Formula & Symmetry & Method & Result \\
\hline
tetragonal GeO4Ti & I41md, No. 109 & PBE & unit cell volume (24 atoms) 246.0 Å³ \\
hexagonal In4Y5 & P63/mcm, No. 193 & r2SCAN & volume of the conventional unit cell 499.7 Å³; number of atoms in the cell 18 \\
tetragonal AlPPt5 & P4/mmm, No. 123 & PBE & cell volume V 106.9 Å³; number of formula units Z 1 \\
rhombohedral IrPt4 & R-3m, No. 166 & r2SCAN & unit cell volume (hexagonal axes, 15 atoms) 226.1 Å³; volume per atom 15.07 Å³ \\